First-principles data

Within HSE06 + spin-orbit coupling, Zn₄Te₃Se (#215) is found to have an intrinsic thermopower at 900 K with a scattering rate proportional to the density of states of -943 μV K⁻¹.
Within r2SCAN + spin-orbit coupling, Bi₂Sb₂S₃ (#166) (remark: The undoped crystal's own electrons and holes change the coefficient by 10 μV/K or more up to 10¹⁸ per cm³ at 300 K, up to 10²⁰ at 600 K and up to 10²⁰ at 900 K, and the second set's often at heavier doping and lower temperature too. Those values, of which some even have their sign reversed, hang on the gap, and on giving electrons and holes the same relaxation time. r2SCAN usually makes a gap too narrow. HSE06 gives these bands a gap of 0.20 eV) is found to have an intrinsic thermopower at 300 K with a scattering rate proportional to the density of states of -102 μV K⁻¹, an intrinsic thermopower at 600 K with a scattering rate proportional to the density of states of -48 μV K⁻¹ and an intrinsic thermopower at 900 K with a scattering rate proportional to the density of states of -30 μV K⁻¹.
BaAs2P (C2/m) was studied in HSE06 + spin-orbit coupling, where its intrinsic thermopower at 600 K with a scattering rate proportional to the density of states equals -386 μV K⁻¹ and its intrinsic thermopower at 900 K with a scattering rate proportional to the density of states equals -341 μV K⁻¹.
NaCu3Te2 (R-3m) was studied in HSE06 + spin-orbit coupling, where its intrinsic thermopower at 600 K with a scattering rate proportional to the density of states equals -657 μV K⁻¹ and its intrinsic thermopower at 900 K with a scattering rate proportional to the density of states equals -445 μV K⁻¹.
MgCdGe₂P₄ (#82) was studied in r2SCAN + spin-orbit coupling, where its intrinsic thermopower at 900 K with a scattering rate proportional to the density of states equals 93 μV K⁻¹.
6R-lead iodide was studied in r2SCAN + spin-orbit coupling, where its intrinsic thermopower at 900 K with a scattering rate proportional to the density of states equals -692 μV K⁻¹.
BaAu₂GeSe₂S₂ (#5) was studied in r2SCAN + spin-orbit coupling (remark: The undoped crystal's own electrons and holes change the coefficient by 10 μV/K or more up to 10¹⁸ per cm³ at 900 K, and the second set's often at heavier doping and lower temperature too. Those values hang on the gap, and on giving electrons and holes the same relaxation time. r2SCAN usually makes a gap too narrow. HSE06 gives these bands a gap of 1.38 eV), where its intrinsic thermopower at 600 K with a scattering rate proportional to the density of states equals -38 μV K⁻¹ and its intrinsic thermopower at 900 K with a scattering rate proportional to the density of states equals 3 μV K⁻¹.
K4OBr2 (I4/mmm) was studied in r2SCAN + spin-orbit coupling, where its intrinsic thermopower at 900 K with a scattering rate proportional to the density of states equals -768 μV K⁻¹.
pyrite platinum pernitride was studied in r2SCAN + spin-orbit coupling, where its intrinsic thermopower at 900 K with a scattering rate proportional to the density of states equals 804 μV K⁻¹.
BiInS (#12) was studied in r2SCAN + spin-orbit coupling (remark: The undoped crystal's own electrons and holes change the coefficient by 10 μV/K or more up to 10¹⁹ per cm³ at 600 K and up to 10¹⁹ at 900 K, and the second set's often at heavier doping and lower temperature too. Those values hang on the gap, and on giving electrons and holes the same relaxation time. r2SCAN usually makes a gap too narrow. HSE06 gives these bands a gap of 0.41 eV), where its intrinsic thermopower at 300 K with a scattering rate proportional to the density of states equals -435 μV K⁻¹, its intrinsic thermopower at 600 K with a scattering rate proportional to the density of states equals -237 μV K⁻¹ and its intrinsic thermopower at 900 K with a scattering rate proportional to the density of states equals -164 μV K⁻¹.
ScPSe2S2 (P-1) was studied in r2SCAN + spin-orbit coupling, where its intrinsic thermopower at 900 K with a scattering rate proportional to the density of states equals -762 μV K⁻¹.
Within HSE06 + spin-orbit coupling, Bi2S3 (R-3m) is found to have an intrinsic thermopower at 300 K with a scattering rate proportional to the density of states of -858 μV K⁻¹, an intrinsic thermopower at 600 K with a scattering rate proportional to the density of states of -499 μV K⁻¹ and an intrinsic thermopower at 900 K with a scattering rate proportional to the density of states of -353 μV K⁻¹.